Simulation summary

With GGA-PBEsol, we obtain for Sc3Ge4 [Cmcm] a ΔHf of -0.78 eV atom⁻¹. Calculations on O4 Sn1 V2 [P21/c] with r2SCAN+U+rVV10 yield a ΔHf of -2.20 eV atom⁻¹. Calculations on Ru1 Ta2 [I4/mcm] with GGA-PBEsol yield a ΔHf of -0.09 eV atom⁻¹. With r²SCAN, we obtain for α-cristobalite SiO2 [P41212] a ΔHf of -3.02 eV atom⁻¹. Experimentally, it has a formation enthalpy of -909.5 kJ/mol (α-cristobalite, 298 K). Calculations on Br5 Sb1 Tl2 [C2] with r2SCAN+rVV10 yield a ΔHf of -0.75 eV atom⁻¹. Calculations on As3 Sn4 [R-3m] with r2SCAN+rVV10 yield a ΔHf of -0.09 eV atom⁻¹. Calculations on BaNiS3 [P63/mmc] with r²SCAN (remark: doubtful: it includes the strain energy of another functional's geometry) yield a ΔHf of -1.11 eV atom⁻¹. Calculations on N4 Sn3 [Pnma] with r²SCAN yield a ΔHf of 0.26 eV atom⁻¹. With HSE, we obtain for Al1 Bi1 O3 [Cm] a ΔHf of -2.14 eV atom⁻¹. Calculations on Ag1 O2 Rb1 [C2/c] with r2SCAN+D3(BJ) yield a ΔHf of -0.75 eV atom⁻¹. With r2SCAN+rVV10, we obtain for Cs1 Mn1 Pa1 Se3 [Cmcm] a ΔHf of -1.41 eV atom⁻¹. With r²SCAN, we obtain for Ge1 Li2 Ra1 Se4 [I-42m] a ΔHf of -1.32 eV atom⁻¹.